Calculated properties

We ran r2SCAN+rVV10 on Y3Zr2N4 in P-3m1 (remark: the crystal is unstable) and found that its exothermicity of the reaction with Mg(s) is 1.05 eV per Mg atom.

We ran r2SCAN+rVV10 on Ta6CN2 in P-31m and found that its exothermicity of the reaction with Mg(s) is 0.00 eV per Mg atom and its first-step magnesium uptake by weight of starting material is 0.0 %.